PBEsol run on RbGeO6I(11-20) surface (#149), 7.6 Å film finished: surface EA = 5.59 eV
r2SCAN run on CdGeAsP(110) surface (#9), terminated by half a layer of As over Cd and P, from the bulk band edges finished: surface EA = 4.07 eV
MGGAC run on LiCdPSe4(100) surface (#82), 12.4 Å film finished: surface EA = 3.82 eV
PBEsol run on WMoS3Se, free-standing 2D crystal (remark: doubtful) finished: EA = 4.09 eV
LDA run on Tl2Cu2SnSe4(110) surface (#42), 12.0 Å film finished: surface EA = 4.75 eV
r2SCAN run on Pr3AsS5Cl2(010) surface (#9), terminated by 2 Cl over 3 Pr, As and 2 S, from the bulk band edges (remark: 4f levels left out) finished: surface EA = 3.26 eV
r2SCAN+rVV10 run on Zn2TeSe(001) surface (#115), terminated by half a layer of Zn over Se, from the bulk band edges finished: surface EA = 3.93 eV
r2SCAN+rVV10 run on tellurium(02-21) surface (#148), terminated by Te over Te, from the bulk band edges finished: surface EA = 4.44 eV [observed: Te (hexagonal, P3121): surface electron affinity = 4.44 eV]
HSE06 run on Cd3ZnO4 (Pmn21), (010) surface, ending in O over CdZnO, from the bulk band edges finished: surface EA = 5.45 eV
HSE06 run on strontium trisulfide(011) surface (#41), terminated by S over 2 S, from the bulk band edges finished: surface EA = 2.82 eV
r2SCAN run on Ba7SrTi8O24(100) surface (#107), terminated by Ti8O16 over Ba7SrO8, from the bulk band edges finished: surface EA = 4.44 eV
HSE06 run on indium monoantimonide(101) surface (#136), 12.0 Å film finished: surface EA = 3.85 eV [observed: InSb (zincblende, F-43m): surface electron affinity = 4.59 eV (298 K)]